Simulation summary

crystal & space group & functional & result \\
\hline
ZnAg2F4 & Pbam, orthorhombic & r2SCAN meta-GGA & unit cell volume 183.7 Å³; number of formula units Z 2; volume per atom 13.12 Å³ \\
AuAgLu2O4 & P2/m, monoclinic & r2SCAN meta-GGA & unit cell volume (Z = 1) 124.8 Å³ \\
heazlewoodite (trinickel disulphide) & - & DFT (PBEsol) & unit cell volume (hexagonal axes) 193.1 Å³; number of atoms in the cell 15 \\
BeLaN2 & Immm, orthorhombic & r2SCAN meta-GGA & unit cell volume (16 atoms) 210.9 Å³; volume per atom 13.18 Å³ \\
Ag2CeN2 & P-3m1 & DFT (PBEsol) & unit cell volume (Z = 1) 72.98 Å³ \\
Al2PAs & I-42d, tetragonal & WC & unit cell volume 351.5 Å³; number of formula units Z 4; volume per atom 21.97 Å³ \\
tin(IV) oxide & Cc, monoclinic & DFT (PBEsol) & unit cell volume (24 atoms) 533.3 Å³ \\
Ag2La2O2Br5 & C2/m, monoclinic & r2SCAN meta-GGA & unit cell volume (44 atoms) 1084 Å³; volume per atom 24.64 Å³ \\
PbSr2S4 & P2_1/m, monoclinic & PET-MAD-S 1.6 (machine-learned potential) & unit cell volume 392.5 Å³; number of formula units Z 2; volume per atom 28.04 Å³ \\
RhPdMnO6 & P-31c, trigonal & r2SCAN meta-GGA & unit cell volume 177.3 Å³; number of atoms in the cell 18 \\
Ga2Pd & Im-3m, cubic & r2SCAN meta-GGA & unit cell volume 694.7 Å³; number of formula units Z 14 \\
Ne2MoS2 & P3m1, trigonal & r2SCAN+rVV10 & unit cell volume 95.05 Å³; number of atoms in the cell 5; volume per atom 19.01 Å³ \\
KCo2In9 & P6/mmm & r2SCAN+rVV10 & unit cell volume 275.6 Å³; number of formula units Z 1 \\
MnNiO3 & P-1, triclinic & r2SCAN meta-GGA & unit cell volume (Z = 4) 191.0 Å³ \\
C8H7N3OS & P21/c & r2SCAN+rVV10 & unit cell volume (Z = 4) 788.8 Å³ \\
Sn5Si3 & P-43m & PET-OMat-S (machine-learned potential) & unit cell volume 240.4 Å³; number of atoms in the cell 8 \\